Crystal	Symmetry	Theory	Electronic specific heat coefficient [mJ/(mol K²)]
FeMn$_{2}$Ti$_{3}$	P4/mmm	PBEsol+DMFT	13.848